Calculated properties

ordered In0.2Al0.8Sb (space group I-4, no. 82); MACE-MPA-0 (machine-learned potential); frequency of the lowest Γ-point optical mode (negative values denote imaginary frequencies): 66.14 cm^-1